| Compound | Symmetry | System | Theory | Remark | Result |
|---|---|---|---|---|---|
| C$_{24}$H$_{24}$BN | I-42m, no. 121 | - | r2SCAN+rVV10 | - | N 2p orbital occupancy per atom 4.2; band center ε_2p − E$_{VBM}$ of occupied N states -8.56 eV |
| AuKSe | Cmcm, no. 63 | V$_{\mathrm{K}}$ | r2SCAN+rVV10 with HSE06 band edges | further charges may be stable | no. of unpaired e⁻ (charge 0) 1; no. of unpaired e⁻ (charge -1) 0.00 |
| K$_2$NaN$_3$H$_6$(100) | P4$_2$/m, no. 84 | terminated by a half layer of K, with 2 H beneath, from the bulk band edges | r2SCAN | - | surface ionization potential 2.87 eV |
| AlCuSr$_2$ | R3m, no. 160 | - | r2SCAN+rVV10 | - | relative change in magnetic moment per unit volumetric strain, (dM/M)/(dV/V) -2.82; bulk modulus under hydrostatic loading 20.8 GPa |